{"formula": "LaAg3Au", "sg": "I4mm, No. 107", "xc": "r2SCAN", "convex hull distance ΔE_hull [meV per atom]": 56, "cohesive energy [eV per atom]": 3.52, "DOS(EF) [per eV per atom]": 0.41, "Sommerfeld constant without mass enhancement [mJ/(mol K²)]": 4.80, "crystallographic density Dx [g cm⁻³]": 9.84, "heat of formation with spin-orbit effects included [eV per atom]": -0.334}
{"formula": "Y6Al3S14", "sg": "P3, No. 143", "xc": "r2SCAN", "convex hull distance ΔE_hull [meV per atom]": 46, "cohesive energy [eV per atom]": 5.29, "DOS(EF) [per eV per atom]": 0.29, "Sommerfeld constant without mass enhancement [mJ/(mol K²)]": 15.6, "crystallographic density Dx [g cm⁻³]": 3.62}
{"formula": "La2RuIr3Sb4", "sg": "P-4m2", "xc": "r2SCAN", "convex hull distance ΔE_hull [meV per atom]": 23, "cohesive energy [eV per atom]": 5.32, "DOS(EF) [per eV per atom]": 0.54, "Sommerfeld constant without mass enhancement [mJ/(mol K²)]": 12.6, "crystallographic density Dx [g cm⁻³]": 11, "heat of formation with spin-orbit effects included [eV per atom]": -0.739}
{"formula": "MoCrRhIr", "sg": "Pmmm, No. 47", "xc": "r2SCAN", "convex hull distance ΔE_hull [meV per atom]": 71, "cohesive energy [eV per atom]": 5.59, "DOS(EF) [per eV per atom]": 0.73, "Sommerfeld constant without mass enhancement [mJ/(mol K²)]": 6.88, "crystallographic density Dx [g cm⁻³]": 13.08, "heat of formation with spin-orbit effects included [eV per atom]": -0.174}
{"formula": "ScMn2Al5", "sg": "I4/mmm", "xc": "r2SCAN", "convex hull distance ΔE_hull [meV per atom]": 15, "cohesive energy [eV per atom]": 3.94, "DOS(EF) [per eV per atom]": 0.35, "Sommerfeld constant without mass enhancement [mJ/(mol K²)]": 6.56, "crystallographic density Dx [g cm⁻³]": 3.89}
{"formula": "Ba2ZnSi", "sg": "P2_1/m, No. 11", "xc": "r2SCAN", "convex hull distance ΔE_hull [meV per atom]": 60, "cohesive energy [eV per atom]": 2.90, "DOS(EF) [per eV per atom]": 0.30, "Sommerfeld constant without mass enhancement [mJ/(mol K²)]": 2.88, "crystallographic density Dx [g cm⁻³]": 4.47}
{"formula": "Y3ScP4", "sg": "P2/c", "xc": "r2SCAN", "convex hull distance ΔE_hull [meV per atom]": 22, "cohesive energy [eV per atom]": 5.55, "DOS(EF) [per eV per atom]": 0.08, "Sommerfeld constant without mass enhancement [mJ/(mol K²)]": 1.52, "crystallographic density Dx [g cm⁻³]": 4.12}
{"formula": "Y6Fe", "sg": "Pnma, No. 62", "xc": "r2SCAN", "convex hull distance ΔE_hull [meV per atom]": 119, "cohesive energy [eV per atom]": 4.08, "DOS(EF) [per eV per atom]": 0.77, "Sommerfeld constant without mass enhancement [mJ/(mol K²)]": 12.74, "crystallographic density Dx [g cm⁻³]": 4.57}
{"formula": "VCrRh6", "sg": "P4/mmm, No. 123", "xc": "r2SCAN", "convex hull distance ΔE_hull [meV per atom]": 20, "cohesive energy [eV per atom]": 5.37, "DOS(EF) [per eV per atom]": 0.99, "Sommerfeld constant without mass enhancement [mJ/(mol K²)]": 18.72, "crystallographic density Dx [g cm⁻³]": 11.05}
{"formula": "Hf3IrN", "sg": "Cmcm, No. 63", "xc": "r2SCAN", "convex hull distance ΔE_hull [meV per atom]": 0.0, "cohesive energy [eV per atom]": 7.51, "DOS(EF) [per eV per atom]": 0.38, "Sommerfeld constant without mass enhancement [mJ/(mol K²)]": 4.45, "crystallographic density Dx [g cm⁻³]": 15.1, "heat of formation with spin-orbit effects included [eV per atom]": -1.316}
{"formula": "Ti4InSnN2", "sg": "P-6m2, No. 187", "xc": "r2SCAN", "convex hull distance ΔE_hull [meV per atom]": 9, "cohesive energy [eV per atom]": 5.43, "DOS(EF) [per eV per atom]": 0.58, "Sommerfeld constant without mass enhancement [mJ/(mol K²)]": 10.88, "crystallographic density Dx [g cm⁻³]": 6.58, "heat of formation with spin-orbit effects included [eV per atom]": -1.183}
{"formula": "Zr2NH2", "sg": "P-3m1, No. 164", "xc": "r2SCAN", "convex hull distance ΔE_hull [meV per atom]": 0.0, "cohesive energy [eV per atom]": 5.33, "DOS(EF) [per eV per atom]": 0.33, "Sommerfeld constant without mass enhancement [mJ/(mol K²)]": 3.90, "crystallographic density Dx [g cm⁻³]": 6.43}
{"formula": "AgGa2", "sg": "P-3m1, No. 164", "xc": "r2SCAN", "convex hull distance ΔE_hull [meV per atom]": 53, "cohesive energy [eV per atom]": 2.80, "DOS(EF) [per eV per atom]": 0.26, "Sommerfeld constant without mass enhancement [mJ/(mol K²)]": 1.80, "crystallographic density Dx [g cm⁻³]": 7.97}
{"formula": "TbCoGe", "sg": "Pnma, No. 62", "xc": "r2SCAN", "convex hull distance ΔE_hull [meV per atom]": 25, "DOS(EF) [per eV per atom]": 0.81, "Sommerfeld constant without mass enhancement [mJ/(mol K²)]": 5.73, "crystallographic density Dx [g cm⁻³]": 9.03, "net magnetisation without the 4f contribution [μB per formula unit]": 0.00}
{"formula": "ZrAgB", "sg": "R3m, No. 160", "xc": "r2SCAN", "convex hull distance ΔE_hull [meV per atom]": 83, "cohesive energy [eV per atom]": 5.41, "DOS(EF) [per eV per atom]": 0.37, "Sommerfeld constant without mass enhancement [mJ/(mol K²)]": 2.58, "crystallographic density Dx [g cm⁻³]": 7.67}
{"formula": "Ag4InAl2", "sg": "P3m1", "xc": "r2SCAN", "convex hull distance ΔE_hull [meV per atom]": 63, "cohesive energy [eV per atom]": 3.00, "DOS(EF) [per eV per atom]": 0.27, "Sommerfeld constant without mass enhancement [mJ/(mol K²)]": 4.41, "crystallographic density Dx [g cm⁻³]": 8.04}
{"formula": "Ti5C4O", "sg": "R-3m, No. 166", "xc": "r2SCAN", "convex hull distance ΔE_hull [meV per atom]": 38, "cohesive energy [eV per atom]": 7.04, "DOS(EF) [per eV per atom]": 0.42, "Sommerfeld constant without mass enhancement [mJ/(mol K²)]": 10.0, "crystallographic density Dx [g cm⁻³]": 4.99}
{"formula": "La10Ga3Bi3", "sg": "P-62m, No. 189", "xc": "r2SCAN", "convex hull distance ΔE_hull [meV per atom]": 67, "cohesive energy [eV per atom]": 4.14, "DOS(EF) [per eV per atom]": 0.89, "Sommerfeld constant without mass enhancement [mJ/(mol K²)]": 33.4, "crystallographic density Dx [g cm⁻³]": 6.94, "heat of formation with spin-orbit effects included [eV per atom]": -0.711}
{"formula": "CuZrTe2", "sg": "P21/m", "xc": "r2SCAN+rVV10", "convex hull distance ΔE_hull [meV per atom]": 93, "cohesive energy [eV per atom]": 4.48, "DOS(EF) [per eV per atom]": 0.35, "Sommerfeld constant without mass enhancement [mJ/(mol K²)]": 3.32, "crystallographic density Dx [g cm⁻³]": 6.88, "heat of formation with spin-orbit effects included [eV per atom]": -0.692}
{"formula": "Ni4Rh2Pt3", "sg": "C2/m", "xc": "r2SCAN", "convex hull distance ΔE_hull [meV per atom]": 35, "cohesive energy [eV per atom]": 5.23, "DOS(EF) [per eV per atom]": 0.95, "Sommerfeld constant without mass enhancement [mJ/(mol K²)]": 20.16, "crystallographic density Dx [g cm⁻³]": 14.43, "heat of formation with spin-orbit effects included [eV per atom]": -0.056}
{"formula": "ScZrMn4", "sg": "F-43m, No. 216", "xc": "r2SCAN", "convex hull distance ΔE_hull [meV per atom]": 30, "cohesive energy [eV per atom]": 3.90, "DOS(EF) [per eV per atom]": 0.69, "Sommerfeld constant without mass enhancement [mJ/(mol K²)]": 9.72, "crystallographic density Dx [g cm⁻³]": 5.99}
{"formula": "Pt6AgB3", "sg": "Cm, No. 8", "xc": "r2SCAN", "convex hull distance ΔE_hull [meV per atom]": 56, "cohesive energy [eV per atom]": 5.75, "DOS(EF) [per eV per atom]": 0.32, "Sommerfeld constant without mass enhancement [mJ/(mol K²)]": 7.5, "crystallographic density Dx [g cm⁻³]": 15.7, "heat of formation with spin-orbit effects included [eV per atom]": -0.166}
{"formula": "CrHfSe4", "sg": "C2/m", "xc": "r2SCAN+rVV10", "convex hull distance ΔE_hull [meV per atom]": 71, "cohesive energy [eV per atom]": 4.59, "DOS(EF) [per eV per atom]": 0.44, "Sommerfeld constant without mass enhancement [mJ/(mol K²)]": 6.18, "crystallographic density Dx [g cm⁻³]": 6.52, "heat of formation with spin-orbit effects included [eV per atom]": -1.057}
{"formula": "Nb12MoSn3", "sg": "Pmmm, No. 47", "xc": "r2SCAN", "convex hull distance ΔE_hull [meV per atom]": 0.0, "cohesive energy [eV per atom]": 5.98, "DOS(EF) [per eV per atom]": 0.82, "Sommerfeld constant without mass enhancement [mJ/(mol K²)]": 31.0, "crystallographic density Dx [g cm⁻³]": 8.85, "heat of formation with spin-orbit effects included [eV per atom]": -0.194}